DFT results

r²SCAN gives Co3Fe2Mn4NiPd2 in No. 107 a cell volume per atom of 12.9 Å^3/atom.
r²SCAN gives VMoIr2 in P4/mmm a reflectance at 450 nm of 63 %, a reflectance at 550 nm of 63 %, a reflectance at 633 nm of 60 % and a reflectance at 650 nm of 60 %.
r2SCAN+rVV10 predicts that Ba2H4Ni in No. 62 has a modulus of rigidity (G) of 26 GPa and a Young's modulus of 65 GPa.
r2SCAN+rVV10 with HSE06 band edges gives interstitial H in Cu6NbVTe8 in P-42m (in the growth that favours it most) an E_f(q = +1, EF = E_VBM) of 1.30 eV, an E_f(q = 0, EF = E_VBM) of 1.79 eV and an E_f(q = -1, EF = E_VBM) of 2.57 eV.
r²SCAN gives In2Mg2Ni3 in No. 160 a second-order elastic constant C11 of 171 GPa, a second-order elastic constant C12 of 76.0 GPa, a second-order elastic constant C13 of 55.6 GPa, a second-order elastic constant C33 of 167 GPa, a second-order elastic constant C44 of 52.8 GPa and a second-order elastic constant C14 of -5.7 GPa.
optB88-vdW gives AtO2Sb in No. 63 (biaxially strained by -1% in the (001) plane) (remark: doubtful: it relaxed to a cell whose proportions differ from the given one's by over 8%) an average DOS within approximately ±0.2 eV of the Fermi level of 0.575 states/eV per atom, an E_strained − E_unstrained of 2.096 meV/atom and a mean in-plane normal stress in the tension-positive convention of -0.955 GPa.
r²SCAN predicts that CrMg2N4Sr in No. 31 has a Pugh ratio (K/G) of 2.46, a longitudinal speed of sound of 6.79 km s⁻¹, a transverse acoustic velocity of 3.48 km s⁻¹, an average speed of sound of 3.90 km s⁻¹, a θD of 486 K and a glass limit of κ_lat of 1.3 W/(m·K).
r²SCAN gives Au6MnSn in No. 123 a calculated fundamental gap including spin–orbit effects of 0.00 eV.
WC gives Al2CdPd9 in No. 164 (lattice parameters set to Pd9CdIn2 values) an average DOS within approximately ±0.4 eV of the Fermi level of 0.872 states/eV per atom.
r2SCAN+rVV10 predicts that Nb3Cl8 (triniobium octachloride) in No. 164 has a modulus of rigidity (G) of 19.8 GPa, a Young's modulus of 49.7 GPa, a Poisson's coefficient ν of 0.26, a ρ_calc of 3.87 g/cm3, a bulk modulus of 27.5 GPa and a universal anisotropy factor AU of 4.6. When it is measured, the density is 3.87 g/cm³ (hexagonal, X-ray density).
dielectric-dependent PBE0 predicts that B0.6Sm0.4O1.5 on top of single-layer WSe2 (remark: a learned potential made the glass; this method failed its lab check; 4f levels left out) has a calculated band-gap energy of the gate insulator of 7.243 eV.
HSE gives Ti vacancy in rutile TiO2 in P42/mnm (remark: sensitive to the host's soft mode; the host may rearrange around v_Ti(0)) an ε(4-/0) − Ev of 1.07 eV and an Ec − ε(4-/0) of 2.31 eV.
r²SCAN gives BaCu3NbO5 in No. 12 a heat of formation of -1.88 eV atom⁻¹.
r2SCAN-L predicts that Mg2GeO4 in P-3m1 has a hole effective mass mh* harmonically averaged over directions of 5.346 m0.
LDA gives a neutral native Ge interstitial (Ge_i) in ordered Ge0.4Si0.6 in No. 119 (50-atom supercell, Si-rich conditions) (remark: doubtful: it includes the strain energy of another functional's geometry) an energy of formation of 3.36 eV.
GGA-PBEsol gives ordered CdSnP0.5As1.5 in No. 5 a heat of formation of -0.09 eV atom⁻¹.